compound & symmetry & theory & cell volume [Å³] & number of atoms in the cell \\
\hline
Si$_2$CGe & P3m1 & PET-OMat-S (machine-learned potential) & 126.3 & 8 \\